With r²SCAN, we obtain for gallium(II) sulfide (space group Pnma, No. 62) a unit cell volume of 362.1 Å³ and a number of atoms in the cell of 16.
Calculations on Ra3PbO5 (space group I4/mcm) with r²SCAN yield a unit cell volume of 735.1 Å³ and a number of formula units Z of 4.
With r²SCAN+rVV10, we obtain for LuHg2 (space group P6/mmm, No. 191) a unit cell volume of 66.90 Å³ and a number of formula units Z of 1.
Calculations on IrIn (space group C2/m, No. 12) with r²SCAN yield a unit cell volume of 364.2 Å³, a number of atoms in the cell of 20 and a volume per atom of 18.21 Å³.
Calculations on RhPt5Ru4 (space group P4/mmm, No. 123) with GGA-PBEsol yield a unit cell volume of 141.6 Å³ and a number of formula units Z of 1.
Calculations on ScPd4Au3 (space group I4/mmm, No. 139) with GGA-PBEsol yield a unit cell volume of 253.3 Å³, a number of formula units Z of 2 and a volume per atom of 15.83 Å³.
With GGA-PBE, we obtain for HfPdSi (space group Pnma, No. 62) a unit cell volume of 196.0 Å³ and a number of formula units Z of 4.
Calculations on La6CuSb2 (space group P-62m, No. 189) with r²SCAN+rVV10 yield a unit cell volume of 283.6 Å³ and a number of formula units Z of 1.
With GAM, we obtain for Co2AlGe (space group P4/mmm, No. 123) a unit cell volume of 46.32 Å³, a number of formula units Z of 1 and a volume per atom of 11.58 Å³.
Calculations on L12 Pt3Ga (space group Pm-3m) with PET-OMat-S (machine-learned potential) yield a unit cell volume (Z = 1) of 61.15 Å³.
With r²SCAN+D3(BJ), we obtain for Zn2Cl3Br (space group Pmm2) a unit cell volume of 149.3 Å³ and a number of formula units Z of 1.
With r²SCAN, we obtain for PdAgO2 (space group P2/m, No. 10) a unit cell volume of 105.6 Å³ and a number of atoms in the cell of 8.
Calculations on Zn2Cd2SeS2Te (space group Cm, No. 8) with HISS yield a unit cell volume of 403.9 Å³ and a number of formula units Z of 2.
With r²SCAN+rVV10, we obtain for Cu2InAlTe4 (space group I-42m, No. 121) a unit cell volume of 454.6 Å³, a number of atoms in the cell of 16 and a volume per atom of 28.41 Å³.
With LDA, we obtain for FePdAl2 (space group Fm-3m, No. 225) a unit cell volume of 197.1 Å³ and a number of formula units Z of 4.
With PBEsol+D3, we obtain for K3ClI2 (space group P-3m1, No. 164) a unit cell volume of 226.1 Å³, a number of formula units Z of 1 and a volume per atom of 37.68 Å³.
Calculations on FrGaS2 (space group C2/c, No. 15) with GGA-PBEsol yield a unit cell volume of 497.4 Å³ and a number of atoms in the cell of 16.
Calculations on NbMo3S7Se (space group Cm, No. 8) with rVV10 yield a unit cell volume of 460.9 Å³ and a number of atoms in the cell of 24.
With r²SCAN, we obtain for Zr2WGe2 (space group P4/mbm, No. 127) a unit cell volume (Z = 2) of 177.6 Å³.
With r²SCAN+rVV10, we obtain for KInSe2 (space group I-42d, No. 122) a unit cell volume (Z = 4) of 504.6 Å³ and a volume per atom of 31.54 Å³.
With r²SCANh, we obtain for NaSrTaS4 (space group I-4, No. 82) a unit cell volume (14 atoms) of 373.5 Å³.
With GGA-PBEsol, we obtain for Sr2OsH6 (space group Fm-3m, No. 225) a unit cell volume (36 atoms) of 431.0 Å³.
With PET-OMat-S (machine-learned potential), we obtain for MgYAlGe2 (space group P3m1) a unit cell volume of 110.4 Å³ and a number of formula units Z of 1.
With r²SCAN, we obtain for Li3SrTaO5 (space group P-1, No. 2) a unit cell volume (Z = 2) of 243.2 Å³.